DFT results

At the PBEsol+DMFT level, KBaV<sub>2</sub>O<sub>6</sub> [Fm-3m, no. 225] shows a linear specific heat coefficient γ of 9.30 mJ/(mol K²).

According to PBEsol+DMFT, Pd<sub>5</sub>Ag<sub>3</sub> [Cmmm, no. 65] (-0.8% uniaxial strain along [010]) has a linear specific heat coefficient γ of 10.768 mJ/(mol K²).

According to PBEsol+DMFT, Ni<sub>2</sub>Al<sub>3</sub> [P6<sub>3</sub>/mmc, no. 194] (at 6 GPa) has a linear specific heat coefficient γ of 5.155 mJ/(mol K²).

According to PBEsol+DMFT, Fe<sub>3</sub>CoAl<sub>4</sub> [P4/mmm, no. 123] (at 8 GPa) has a linear specific heat coefficient γ of 32.712 mJ/(mol K²).

According to PBEsol+DMFT, distrontium cuprate (Sr<sub>2</sub>CuO<sub>3</sub>) [Immm, no. 71] (+3% biaxial strain in the (100) plane, other dimensions held) has a linear specific heat coefficient γ of 2.640 mJ/(mol K²).

According to PBEsol+DMFT, a (110)-cut slab of IrCoCuAl (about 8 Å thick, with Ru for the outermost Al) has a linear specific heat coefficient γ of 31.308 mJ/(mol K²).

At the PBEsol+DMFT level, Co<sub>2</sub>WSi<sub>2</sub> [Fmmm, no. 69] shows a linear specific heat coefficient γ of 10.180 mJ/(mol K²).

According to PBEsol+DMFT, Ta<sub>2</sub>Ir<sub>3</sub>Co<sub>3</sub> [Pm, no. 6] (on the lattice of Mo2Ir3Co3) has a linear specific heat coefficient γ of 14.784 mJ/(mol K²).